DFT results

When FeRhCu2 (I-4m2) is calculated with r2SCAN meta-GGA, the convex hull distance ΔE_hull is 89 meV/atom, the cohesive energy (E_coh) is 4.50 eV per atom, the D(E_F) is 0.49 per eV per atom, the unrenormalized Sommerfeld coefficient γ_0 is 4.60 mJ/(mol K²) and the density is 9.59 g/cm^3.